1. zirconium triselenide (ZrSe3) [P21/m, monoclinic]: MPB, on r²SCAN+rVV10 with the gap of HSE06 (remark: the shortest wavelength that was tried) shortest wavelength with anomalous dispersion in a waveguide 1325 nm